When Nd₆C₃F₂ in #12 (element: F) is calculated with r²SCAN, harmonic, the upper-to-lower edge frequency ratio of the lowest phonon band gap (r2SCAN, 1 if no gap) is 1.66, the zero-point energy (r2SCAN) is 36.9 meV/atom, the entropy of lattice vibrations at 298 K at the r2SCAN level is 351 J/(mol K), the average vibrational frequency of F (r2SCAN) is 167 1/cm, the average force constant of the F atoms from the r2SCAN meta-GGA is 33 N/m and the one-dimensional root-mean-square displacement of fluorine at 0 K from r2SCAN is 0.0742 Å.
We ran PBEsol+DMFT on YCo₂As₂ in #139 and found that its Sommerfeld parameter γ is 38.850 mJ/(mol K²).
When the (11-20) surface of Rh4Co in R-3m (4.0 Å film) is calculated with PBEsol+DMFT, the Sommerfeld parameter γ is 59.80 mJ/(mol K²).
When Nb2Si in I4/mcm is calculated with PBEsol, the softest optical mode frequency at q = 0 (negative if unstable) is 139.3 1/cm, the αV/3 (300 K) is 5.646 ppm/K, the Gruneisen gamma at 300 K is 1.474, the Cp (300 K) is 68.04 J/(mol K) and the entropy S at T = 298.15 K is 77.25 J/(mol K).
When AuIn₆Ge₂ in #189 is calculated with r2SCAN, the convex hull distance ΔE_hull is 112 meV/atom, the cohesive energy of the solid is 2.83 eV/atom, the total DOS at the Fermi energy is 0.38 per eV per atom, the bare Sommerfeld coefficient is 8.10 mJ/(mol K²), the mass density is 8.07 g/cm³ and the heat of formation with spin-orbit effects included is 0.004 eV/atom.
When Ba₃Pd₇In₂ in #166 is calculated with r2SCAN, the convex hull distance ΔE_hull is 46 meV/atom, the cohesive energy of the solid is 3.93 eV/atom, the total DOS at the Fermi energy is 0.39 per eV per atom, the bare Sommerfeld coefficient is 11.0 mJ/(mol K²) and the mass density is 8.75 g/cm³.
When Ti₅Co₆Ni in #71 is calculated with r2SCAN, the convex hull distance ΔE_hull is 56 meV/atom, the cohesive energy of the solid is 5.02 eV/atom, the total DOS at the Fermi energy is 0.54 per eV per atom, the bare Sommerfeld coefficient is 15.4 mJ/(mol K²) and the mass density is 7.04 g/cm³.
When Zr2Si in I4/mcm is calculated with r2SCAN, the entropy S at T = 298.15 K is 82.65 J/(mol K).
We ran r2SCAN on AgAlSeTe in I212121 and found that its softest optical mode frequency at q = 0 (negative if unstable) is 25.78 1/cm, its αV/3 (300 K) is 7.296 ppm/K, its Gruneisen gamma at 300 K is 0.788, its Cp (300 K) is 94.00 J/(mol K) and its entropy S at T = 298.15 K is 160.84 J/(mol K).
We ran PBEsol+DMFT on Mn₂CSb in #194 and found that its Sommerfeld parameter γ is 39.164 mJ/(mol K²).
When non-crystalline Si₆₉H₃₁ (at.%, mass density 1.891 g cm⁻³) is calculated with r²SCAN+rVV10 (remark: a learned potential made the glass), the vibrational entropy S_vib at 300 K is 2.00 k_B per atom and the zero-point energy (ZPE) is 104 meV/atom.
We ran r2SCAN on MgAlON in #29 and found that its isochoric molar heat capacity at 50 K is 2.8 J/(mol K), its isochoric molar heat capacity at 100 K is 16.0 J/(mol K), its isochoric molar heat capacity at 200 K is 46.0 J/(mol K), its isochoric molar heat capacity at 298 K is 66.0 J/(mol K), its isochoric molar heat capacity at 600 K is 88.8 J/(mol K) and its isochoric molar heat capacity at 1000 K is 95.6 J/(mol K).